First-principles data

crystal & space group & functional & result \\
\hline
CoPd2Zn & P4mm & DFT (LDA) & unit-cell volume (Z = 1) 50.87 Å³ \\
Ti4BeN2 & Cmcm & DFT-r2SCAN & unit-cell volume 324.2 Å³; number of formula units Z 4 \\
Pb(PF6)2 & P-4m2 & r2SCAN+rVV10 & unit-cell volume (Z = 1) 209.8 Å³ \\
RuTi & R-3m & PET-OMat-S (machine-learned potential) & unit-cell volume (hexagonal axes) 87.72 Å³; number of atoms in the cell 6; volume per atom 14.62 Å³ \\
Ti3Pt2C2 & R-3m & DFT-r2SCAN & unit-cell volume (hexagonal axes, Z = 3) 265.2 Å³ \\
Al4PAs3 & Amm2 & PET-OMAD-S+D3(BJ) (machine-learned potential) & unit-cell volume (16 atoms) 346.3 Å³ \\
SrTiN2 & I-42d & DFT-r2SCAN & unit-cell volume 249.1 Å³; number of formula units Z 4 \\
C15H18O5S2 & Cc & r2SCAN+rVV10 & unit-cell volume (160 atoms) 1459 Å³ \\
Nb5Ga3 & I4/mcm & DFT-r2SCAN & unit-cell volume (Z = 4) 537.9 Å³ \\
LaNiNpO6 & P-31c & r2SCAN+U & unit-cell volume 257.6 Å³; number of atoms in the cell 18 \\
YNiGe & P4/nmm & MACE-MPA-0 (machine-learned potential) & unit-cell volume 111.8 Å³; number of atoms in the cell 6 \\
Sc3CuO & Cmcm & PET-OMat-S (machine-learned potential) & unit-cell volume 325.2 Å³; number of formula units Z 4 \\
CaLaRu2Sn2 & P4mm & DFT-r2SCAN & unit-cell volume 147.1 Å³; number of atoms in the cell 6 \\
alpha-aluminium trifluoride & - & revTPSS & unit-cell volume (hexagonal axes, 24 atoms) 264.8 Å³ \\
HfRuTiN3 & Imm2 & SevenNet-0 (machine-learned potential) & unit-cell volume (12 atoms) 131.1 Å³ \\
C14H28Al4B2Br14N4 & P-1 & r2SCAN+rVV10 & unit-cell volume (66 atoms) 994.6 Å³ \\